Simulation summary

K2TiOF4 (P4mm) was studied in r²SCAN+rVV10, for one domain at 0 K, where its size of the longitudinal piezoelectric coefficient d along c equals 23.3 pC/N.
Rb6ZnTe4 (P6_3mc) was studied in r²SCAN+rVV10, for one domain at 0 K, where its size of the longitudinal piezoelectric coefficient d along c equals 53.2 pC/N.
Within r²SCAN, for one domain at 0 K, K2TeS2 (Imm2) is found to have a size of the longitudinal piezoelectric coefficient d along c of 78.9 pC/N.
Within r²SCAN+rVV10, for one domain at 0 K, KLi6I7 (Cmc2_1) is found to have a size of the longitudinal piezoelectric coefficient d along c of 23.7 pC/N.
Li2CdTiO4 (I-42m) was studied in r²SCAN, for one domain at 0 K, where its size of the longitudinal piezoelectric coefficient d along c equals 0.0 pC/N.
Cs2W3O9(TeO3) (P6_3) was studied in r²SCAN, for one domain at 0 K, where its size of the longitudinal piezoelectric coefficient d along c equals 23.2 pC/N.
Ca2ScNbO6 (C2/m) was studied in a symmetry test for piezoelectricity, where its size of the longitudinal piezoelectric coefficient d along c equals 0.0 pC/N, its largest coupling of a longitudinal thickness vibration equals 0.0 %, its largest longitudinal piezoelectric strain coefficient equals 0.0 pC/N, its largest longitudinal piezoelectric stress coefficient equals 0.00 C/m², its largest transverse coefficient e31,f of a clamped film equals 0.00 C/m² and its largest longitudinal piezoelectric voltage coefficient equals 0 mV m/N.
Within r²SCAN, for one domain at 0 K, CaGeP2Se6 (P2_1) is found to have a size of the longitudinal piezoelectric coefficient d along c of 0.0 pC/N.
CaGeP2S6 (Pc) was studied in r²SCAN, for one domain at 0 K, where its size of the longitudinal piezoelectric coefficient d along c equals 5.7 pC/N.
KSbP2S6 (P2_12_12_1) was studied in r²SCAN+rVV10, for one domain at 0 K, where its size of the longitudinal piezoelectric coefficient d along c equals 0.0 pC/N.
Within r²SCAN+rVV10, for one domain at 0 K, LiAlI4 (Pc) is found to have a size of the longitudinal piezoelectric coefficient d along c of 6.3 pC/N.
LiF (R3m) was studied in r²SCAN, for one domain at 0 K, where its size of the longitudinal piezoelectric coefficient d along c equals 24.8 pC/N.